Computed values

We ran HISS on Sb2AsTe (space group C2/m) (+1.5% shear strain between [010] and [100]) and found that its near-Fermi-level density of states (DOS, window half-width ≈ 0.4 eV) is 0.482 states/eV per atom, its E$_{strain}$ is 0.604 meV per atom and its shear stress is 0.390 GPa.